Within r²SCAN, Hf2FeB2 [P4/mbm] is found to have a field gradient Vzz (B) of 0.31 ×10²¹ V/m², a field gradient's asymmetry (B) of 0.72, a quadrupole coupling size (B) of 0.302 MHz and a highest NQR line (B) of 0.164 MHz.
Within r²SCAN+rVV10, ordered Rb0.4Li0.6Br [C2/m] is found to have a field gradient Vzz (Rb) of -1.85 ×10²¹ V/m², a field gradient's asymmetry (Rb) of 0.48, a quadrupole coupling size (Rb) of 5.99 MHz and a highest NQR line (Rb) of 3.11 MHz.
Within r²SCAN, ZrTa4Mo5 [P4/mmm] is found to have a field gradient Vzz (Zr) of -2.93 ×10²¹ V/m², a field gradient's asymmetry (Zr) of 0.00, a quadrupole coupling size (Zr) of 12.4 MHz and a highest NQR line (Zr) of 3.73 MHz.
Within r²SCAN+U+rVV10, PbMn2I8 [C2/m] is found to have a field gradient Vzz (Pb) of 14.4 ×10²¹ V/m², a field gradient's asymmetry (Pb) of 0.17, a field gradient Vzz (Mn) of 6.04 ×10²¹ V/m², a field gradient's asymmetry (Mn) of 0.05, a quadrupole coupling size (Mn) of 48.2 MHz and a highest NQR line (Mn) of 14.5 MHz.
KBaIrH6 [F-43m] was studied in r²SCAN, where its field gradient Vzz (K) equals 0.00 ×10²¹ V/m², its field gradient Vzz (Ba) equals 0.00 ×10²¹ V/m², its field gradient Vzz (Ir) equals 0.00 ×10²¹ V/m², its field gradient Vzz (H) equals 1.17 ×10²¹ V/m², its field gradient's asymmetry (H) equals 0.09 and its quadrupole coupling size (H) equals 0.081 MHz.
Within r²SCAN+rVV10, RbPd2Se3 [R-3m] is found to have a field gradient Vzz (Rb) of -3.06 ×10²¹ V/m², a field gradient's asymmetry (Rb) of 0.00, a quadrupole coupling size (Rb) of 9.88 MHz, a highest NQR line (Rb) of 4.94 MHz, a field gradient Vzz (Se) of -7.65 ×10²¹ V/m² and a field gradient's asymmetry (Se) of 0.68.
Within r²SCAN, La2Cu15Al2 [R-3m] is found to have a field gradient Vzz (La) of 4.81 ×10²¹ V/m², a field gradient's asymmetry (La) of 0.00, a quadrupole coupling size (La) of 24.0 MHz, a highest NQR line (La) of 5.14 MHz, a field gradient Vzz (Al) of -0.93 ×10²¹ V/m² and a field gradient's asymmetry (Al) of 0.00.
FeIn2SnO6 [P1] was studied in r²SCAN+U, where its field gradient Vzz (Fe) equals 17.6 ×10²¹ V/m², its field gradient's asymmetry (Fe) equals 0.08, its field gradient Vzz (Sn) equals 3.47 ×10²¹ V/m² and its field gradient's asymmetry (Sn) equals 0.46.
Zr2Pd5Pt [Pbam] was studied in r²SCAN, where its field gradient Vzz (Zr) equals 0.92 ×10²¹ V/m², its field gradient's asymmetry (Zr) equals 0.27, its quadrupole coupling size (Zr) equals 3.92 MHz and its highest NQR line (Zr) equals 1.16 MHz.
Tl2GaCrF6 [Pmmn] was studied in r²SCAN+U, where its field gradient Vzz (Tl) equals 8.94 ×10²¹ V/m², its field gradient's asymmetry (Tl) equals 0.64, its field gradient Vzz (Ga) equals -6.32 ×10²¹ V/m², its field gradient's asymmetry (Ga) equals 0.57, its quadrupole coupling size (Ga) equals 26.1 MHz and its highest NQR line (Ga) equals 13.7 MHz.
Within r²SCAN, BaAuZn11 [C2/m] is found to have a field gradient Vzz (Ba) of 6.87 ×10²¹ V/m², a field gradient's asymmetry (Ba) of 0.59, a quadrupole coupling size (Ba) of 39.2 MHz and a highest NQR line (Ba) of 20.7 MHz.
Within r²SCAN, MnFe2AuN [P4/mmm] is found to have a field gradient Vzz (N) of 0.71 ×10²¹ V/m², a field gradient's asymmetry (N) of 0.00, a quadrupole coupling size (N) of 0.352 MHz and a highest NQR line (N) of 0.264 MHz.
Within r²SCAN, ZrCoAu [Cmcm] is found to have a field gradient Vzz (Zr) of 2.90 ×10²¹ V/m², a field gradient's asymmetry (Zr) of 0.54, a quadrupole coupling size (Zr) of 12.3 MHz, a highest NQR line (Zr) of 3.52 MHz, a field gradient Vzz (Co) of -4.76 ×10²¹ V/m² and a field gradient's asymmetry (Co) of 0.36.
Sr4SiAs4 [P42/nmc] was studied in r²SCAN+rVV10, where its field gradient Vzz (As) equals 18.6 ×10²¹ V/m², its field gradient's asymmetry (As) equals 0.43, its quadrupole coupling size (As) equals 140 MHz and its highest NQR line (As) equals 72.0 MHz.
HgTl2Te [R-3m] was studied in r²SCAN+rVV10, where its field gradient Vzz (Tl) equals 7.52 ×10²¹ V/m², its field gradient's asymmetry (Tl) equals 0.02, its field gradient Vzz (Te) equals -16.2 ×10²¹ V/m² and its field gradient's asymmetry (Te) equals 0.01.
MnScInTe3 [Pnma] was studied in r²SCAN+rVV10, where its field gradient Vzz (Mn) equals -1.57 ×10²¹ V/m², its field gradient's asymmetry (Mn) equals 0.19, its quadrupole coupling size (Mn) equals 12.5 MHz, its highest NQR line (Mn) equals 3.73 MHz, its field gradient Vzz (Sc) equals 0.34 ×10²¹ V/m² and its field gradient's asymmetry (Sc) equals 0.72.
Rb3YSb2O6 [P-3m1] was studied in r²SCAN, where its field gradient Vzz (Y) equals -0.82 ×10²¹ V/m², its field gradient's asymmetry (Y) equals 0.00, its field gradient Vzz (Sb) equals -30.3 ×10²¹ V/m², its field gradient's asymmetry (Sb) equals 0.00, its quadrupole coupling size (Sb) equals 398 MHz and its highest NQR line (Sb) equals 119 MHz.
Rh4Ir4Pt [I4/mmm] was studied in r²SCAN, where its field gradient Vzz (Rh) equals 0.85 ×10²¹ V/m² and its field gradient's asymmetry (Rh) equals 0.50.
Within r²SCAN+rVV10, VF5 [Pnma] is found to have a field gradient Vzz (V) of -7.05 ×10²¹ V/m², a field gradient's asymmetry (V) of 0.57, a quadrupole coupling size (V) of 8.86 MHz and a highest NQR line (V) of 1.83 MHz.
NaMg2RuH7 [P63/mmc] was studied in r²SCAN, where its field gradient Vzz (Na) equals -2.49 ×10²¹ V/m², its field gradient's asymmetry (Na) equals 0.00, its quadrupole coupling size (Na) equals 6.26 MHz, its highest NQR line (Na) equals 3.13 MHz, its field gradient Vzz (Mg) equals 0.46 ×10²¹ V/m² and its field gradient's asymmetry (Mg) equals 0.00.
Sc2ZrRu3 [P4/mmm] was studied in r²SCAN, where its field gradient Vzz (Sc) equals 0.10 ×10²¹ V/m², its field gradient's asymmetry (Sc) equals 0.00, its quadrupole coupling size (Sc) equals 0.511 MHz, its highest NQR line (Sc) equals 0.110 MHz, its field gradient Vzz (Zr) equals -0.50 ×10²¹ V/m² and its field gradient's asymmetry (Zr) equals 0.00.
Sc4Ni2Cu3 [P-3m1] was studied in r²SCAN, where its field gradient Vzz (Ni) equals -1.52 ×10²¹ V/m², its field gradient's asymmetry (Ni) equals 0.00, its quadrupole coupling size (Ni) equals 5.94 MHz and its highest NQR line (Ni) equals 2.97 MHz.
Within r²SCAN+U+rVV10, CuMn3I8 [C2/m] is found to have a field gradient Vzz (Cu) of 7.23 ×10²¹ V/m², a field gradient's asymmetry (Cu) of 0.03, a quadrupole coupling size (Cu) of 38.5 MHz and a highest NQR line (Cu) of 19.2 MHz.
TaRhGa [P-6m2] was studied in r²SCAN, where its field gradient Vzz (Ga) equals 12.2 ×10²¹ V/m², its field gradient's asymmetry (Ga) equals 0.00, its quadrupole coupling size (Ga) equals 50.5 MHz and its highest NQR line (Ga) equals 25.3 MHz.